First-principles data

Q: What does DFT (r2SCAN) give for tetragonal LaTiIr (space group P4/nmm)?
A: The EFG asymmetry (La) is 0.00, the electric field gradient V_zz at Ti is 3.15 ×10²¹ V/m² and the EFG asymmetry (Ti) is 0.00.

Q: What does DFT (r2SCAN) give for LiZrPd (space group P4/nmm)?
A: The EFG asymmetry (Pd) is 0.00, the Pd quadrupolar coupling magnitude is 103 MHz and the Pd NQR frequency ν_NQR (highest line) is 30.9 MHz.

Q: What does DFT (r2SCAN) give for tetragonal LaRhAuSi2 (space group I-4m2)?
A: The EFG asymmetry (Si) is 0.75.

Task: estimate the r2SCAN+rVV10 result for Mg3ZnTe4 (space group P-43m).
Answer: EFG asymmetry (Te) 0.00